KNaZrCl$_6$ in P$\bar{3}$1c, trigonal by r2SCAN+rVV10 -> number of electrons in occupied 3p states per K atom 6.0, occupied K 3p band center relative to the valence band maximum -10.84 eV, number of electrons in occupied 4d states per Zr atom 2.3, number of electrons in occupied 3p states per Cl atom 5.5, occupied Cl 3p band center relative to the valence band maximum -1.09 eV
BiMnWO$_6$ in Cc, monoclinic by r2SCAN+U -> local magnetic moment on Mn 3.33 μB